{"formula": "Ti4VPd", "sg": "C2/m, #12", "xc": "r²SCAN", "states at the Fermi level [per eV per atom]": 0.64}
{"formula": "SrZn3Al2", "sg": "P6/mmm, #191", "xc": "r²SCAN", "states at the Fermi level [per eV per atom]": 0.27}
{"formula": "TiPt", "sg": "P2_1/m, #11", "xc": "r²SCAN", "states at the Fermi level [per eV per atom]": 0.62}
{"formula": "SrMg2Au3", "sg": "Cmcm, #63", "xc": "r²SCAN", "states at the Fermi level [per eV per atom]": 0.40}
{"formula": "Ba12Pt2Ag5", "sg": "C2/m", "xc": "r²SCAN", "states at the Fermi level [per eV per atom]": 0.68}
{"formula": "Nb3FeN", "sg": "Cmcm, #63", "xc": "r²SCAN", "states at the Fermi level [per eV per atom]": 0.67}
{"formula": "Yb2RhRuO6", "sg": "C2/m, #12", "xc": "r²SCAN", "states at the Fermi level [per eV per atom]": 0.85}
{"formula": "Rh5Al", "sg": "Cmmm, #65", "xc": "r²SCAN", "states at the Fermi level [per eV per atom]": 1.08}
{"formula": "RuAs", "sg": "Pnma, #62", "xc": "r²SCAN", "states at the Fermi level [per eV per atom]": 0.17}
{"formula": "MnPd14Au", "sg": "P4/mmm, #123", "xc": "r²SCAN", "states at the Fermi level [per eV per atom]": 1.11}
{"formula": "Co6AlGe", "sg": "P4/mmm, #123", "xc": "r²SCAN", "states at the Fermi level [per eV per atom]": 0.39}
{"formula": "Ca4Au3Sn", "sg": "Pmm2, #25", "xc": "r²SCAN", "states at the Fermi level [per eV per atom]": 0.49}
{"formula": "SrCoAuP", "sg": "P4/nmm", "xc": "r²SCAN", "states at the Fermi level [per eV per atom]": 0.52}
{"formula": "La2Rh2Au", "sg": "P4/mbm, #127", "xc": "r²SCAN", "states at the Fermi level [per eV per atom]": 0.62}
{"formula": "TiCoGe", "sg": "P-62m, #189", "xc": "r²SCAN", "states at the Fermi level [per eV per atom]": 0.29}
{"formula": "ScRu3Ga2", "sg": "Cmmm, #65", "xc": "r²SCAN", "states at the Fermi level [per eV per atom]": 0.70}
{"formula": "Nb3GaCN", "sg": "P-3m1, #164", "xc": "r²SCAN", "states at the Fermi level [per eV per atom]": 0.38}
{"formula": "Ca3Mg2Rh", "sg": "C2/c, #15", "xc": "r²SCAN", "states at the Fermi level [per eV per atom]": 0.62}
{"formula": "Pt2Zn3Ge2", "sg": "P6_3/mmc, #194", "xc": "r²SCAN", "states at the Fermi level [per eV per atom]": 0.25}
{"formula": "WFe5Al2", "sg": "I4/mmm, #139", "xc": "r²SCAN", "states at the Fermi level [per eV per atom]": 0.64}
{"formula": "La2MgIr4Ge3", "sg": "P-4m2, #115", "xc": "r²SCAN", "states at the Fermi level [per eV per atom]": 0.64}
{"formula": "Y3Mg3PdZn2", "sg": "P-62m, #189", "xc": "r²SCAN", "states at the Fermi level [per eV per atom]": 1.03}
{"formula": "Pr2AlGe6", "sg": "C2/m", "xc": "r²SCAN", "states at the Fermi level [per eV per atom]": 0.24}
{"formula": "La4RuAg3", "sg": "P4/mmm, #123", "xc": "r²SCAN", "states at the Fermi level [per eV per atom]": 0.84}
{"formula": "AsIF3", "sg": "Pc", "xc": "r2SCAN+rVV10", "states at the Fermi level [per eV per atom]": 0.094}
{"formula": "La2RhAu3Ga4", "sg": "P-4m2, #115", "xc": "r²SCAN", "states at the Fermi level [per eV per atom]": 0.54}